Computed values

PBE0 run on MgO, (Ga_Mg + V_O) complex finished: binding energy of the complex for Ga_Mg (q = +1) + V_O (q = +2) → (Ga_Mg-V_O) (q = +3) (energy released on pairing) = -0.74 eV, binding energy of the complex for Ga_Mg (q = +1) + V_O (q = +1) → (Ga_Mg-V_O) (q = +2) (energy released on pairing) = -0.29 eV, binding energy of the complex for Ga_Mg (q = +1) + V_O (q = 0) → (Ga_Mg-V_O) (q = +1) (energy released on pairing) = 0.78 eV, binding energy of the complex for Ga_Mg (q = 0) + V_O (q = 0) → (Ga_Mg-V_O) (q = 0) (energy released on pairing) = 1.18 eV, binding energy of the complex for Ga_Mg (q = -1) + V_O (q = 0) → (Ga_Mg-V_O) (q = -1) (energy released on pairing) = 0.77 eV
DFT-HSE06 run on rhombohedral LaAlO3 (R-3c), Hf on Al's site next to a vacancy of O finished: binding energy of the complex for Hf_Al (q = +1) + V_O (q = +2) → (Hf_Al-V_O) (q = +3) (energy released on pairing) = -1.04 eV, binding energy of the complex for Hf_Al (q = +1) + V_O (q = +1) → (Hf_Al-V_O) (q = +2) (energy released on pairing) = -0.36 eV, binding energy of the complex for Hf_Al (q = +1) + V_O (q = 0) → (Hf_Al-V_O) (q = +1) (energy released on pairing) = 0.08 eV
PBE0 run on wurtzite ZnO (P63mc), Al on Zn's site next to In on Zn's site finished: binding energy of the complex for Al_Zn (q = +1) + In_Zn (q = +1) → (Al_Zn-In_Zn) (q = +2) (energy released on pairing) = -0.48 eV
DFT-r2SCAN run on sinoite (Si2N2O), (C_N + C_N) complex finished: binding energy of the complex for C_N (q = +1) + C_N (q = +1) → (C_N-C_N) (q = +2) (energy released on pairing) = 0.34 eV, binding energy of the complex for C_N (q = 0) + C_N (q = 0) → (C_N-C_N) (q = 0) (energy released on pairing) = -0.02 eV, binding energy of the complex for C_N (q = -1) + C_N (q = 0) → (C_N-C_N) (q = -1) (energy released on pairing) = 0.22 eV, binding energy of the complex for C_N (q = -1) + C_N (q = -1) → (C_N-C_N) (q = -2) (energy released on pairing) = -0.82 eV
DFT-r2SCAN run on m-ZrO2, (Ga_Zr + Ga_Zr) complex finished: binding energy of the complex for Ga_Zr (q = 0) + Ga_Zr (q = 0) → (Ga_Zr-Ga_Zr) (q = 0) (energy released on pairing) = 1.26 eV
DFT-r2SCAN run on alpha-quartz SiO2 (P3221), (Mg_Si + P_Si) complex (remark: the host may rearrange around Mg_Si–P_Si(+2); the host may rearrange around Mg_Si(+1); a lower state of Mg_Si(+1) may be missing) finished: binding energy of the complex for Mg_Si (q = +1) + P_Si (q = +1) → (Mg_Si-P_Si) (q = +2) (energy released on pairing) = 0.35 eV
DFT-HSE06 run on β-Ga2O3 (C2/m), (In_Ga + S_O) complex finished: binding energy of the complex for E_F at midgap (energy released on pairing) = -0.10 eV, binding energy of the complex for E_F at the CBM (energy released on pairing) = -0.10 eV, binding energy of the complex for neutral defects (energy released on pairing) = -0.10 eV
DFT-HSE06 run on ordered Hf0.5Zr0.5O2 (Pc), (Al_Zr + Ga_Hf) complex, an ordered alloy (remark: the host may rearrange around Al_Zr–Ga_Hf(+1); the host may rearrange around Ga_Hf(+1)) finished: binding energy of the complex for Al_Zr (q = 0) + Ga_Hf (q = +1) → (Al_Zr-Ga_Hf) (q = +1) (energy released on pairing) = 1.32 eV
DFT-HSE06 run on 3C-SiC (F-43m), N on C's site next to a vacancy of Si (remark: v_Si can rearrange into a lower defect) finished: binding energy of the complex for N_C (q = +1) + V_Si (q = 0) → (N_C-V_Si) (q = +1) (energy released on pairing) = 0.46 eV, binding energy of the complex for N_C (q = +1) + V_Si (q = -1) → (N_C-V_Si) (q = 0) (energy released on pairing) = 1.76 eV, binding energy of the complex for N_C (q = +1) + V_Si (q = -1) + e⁻ → (N_C-V_Si) (q = -1) (energy released on pairing) = 2.39 eV
DFT-r2SCAN run on hafnon (HfSiO4), (N_O + Si_Hf) complex (remark: N_O–Si_Hf(+4) may not be converged) finished: binding energy of the complex for N_O (q = +4) + Si_Hf (q = 0) → (N_O-Si_Hf) (q = +4) (energy released on pairing) = 3.43 eV
DFT-HSE06 run on baddeleyite-type HfO2, (Ca_Hf + Si_Hf) complex finished: binding energy of the complex for Ca_Hf (q = -2) + Si_Hf (q = 0) → (Ca_Hf-Si_Hf) (q = -2) (energy released on pairing) = 0.71 eV
DFT-HSE06 run on α-Al2O3, (Mg_Al + Si_Al) complex (remark: some electrons of Mg_Al–Si_Al(-4) may be the host's own; some electrons of Si_Al(-3) may be the host's own) finished: binding energy of the complex for E_F at the CBM (energy released on pairing) = -0.60 eV